r²SCAN+rVV10 gives non-crystalline 69.3SnO$_2$–16.3Ga$_2$O$_3$–14.4In$_2$O$_3$ (mol%) (remark: a learned potential made the glass) a vibrational entropy at 300 K of 2.42 k_B per atom and a zero-point energy of 67.6 meV per atom.
r²SCAN+rVV10 predicts that non-crystalline Sb$_{50}$Ga$_{13}$Si$_7$S$_{30}$ (remark: a learned potential made the glass; the alloy has partly unmixed) has a vibrational entropy at 300 K of 4.59 k_B per atom and a zero-point energy of 32.0 meV per atom.
r²SCAN+rVV10 predicts that non-crystalline Si$_{0.63}$Ba$_{0.37}$O$_{0.636}$N$_{0.662}$ (remark: a learned potential made the glass) has a vibrational entropy at 300 K of 2.24 k_B per atom and a zero-point energy of 87.0 meV per atom.
r²SCAN predicts that amorphous Fe71B22Zr7 (remark: a learned potential made the glass) has a vibrational entropy at 300 K of 2.97 k_B per atom and a zero-point energy of 49.6 meV per atom.
r²SCAN+rVV10 predicts that non-crystalline 66.7SiO$_2$–21.3Y$_2$O$_3$–12Al$_2$O$_3$ (mol%) (remark: a learned potential made the glass) has a vibrational entropy at 300 K of 1.94 k_B per atom and a zero-point energy of 89.2 meV per atom.
r²SCAN+rVV10 predicts that non-crystalline Ge$_{18}$As$_5$Te$_{40}$S$_{37}$ (remark: a learned potential made the glass; the alloy has partly unmixed) has a vibrational entropy at 300 K of 4.77 k_B per atom and a zero-point energy of 31.0 meV per atom.
r²SCAN gives a-Fe$_{57}$B$_{20}$P$_{13}$Co$_{10}$ (remark: a learned potential made the glass) a vibrational entropy at 300 K of 2.89 k_B per atom and a zero-point energy of 51.9 meV per atom.
r²SCAN+rVV10 predicts that non-crystalline 70SnO$_2$–30ZnO (mol%) (remark: a learned potential made the glass) has a vibrational entropy at 300 K of 2.47 k_B per atom and a zero-point energy of 66.3 meV per atom.
r²SCAN predicts that a-Ca$_{70}$Zr$_{30}$ (remark: a learned potential made the glass; the alloy has partly unmixed) has a vibrational entropy at 300 K of 5.09 k_B per atom and a zero-point energy of 21.8 meV per atom.
r²SCAN predicts that amorphous Ti65P18Al17 (remark: a learned potential made the glass) has a vibrational entropy at 300 K of 3.08 k_B per atom and a zero-point energy of 44.3 meV per atom.
r²SCAN+rVV10 predicts that non-crystalline Hf$_{0.68}$Lu$_{0.32}$O$_{0.736}$N$_{0.736}$ (remark: a learned potential made the glass) has a vibrational entropy at 300 K of 2.67 k_B per atom and a zero-point energy of 64.2 meV per atom.
r²SCAN+rVV10 gives amorphous Zn76In24 oxide (remark: a learned potential made the glass) a vibrational entropy at 300 K of 2.83 k_B per atom and a zero-point energy of 57.6 meV per atom.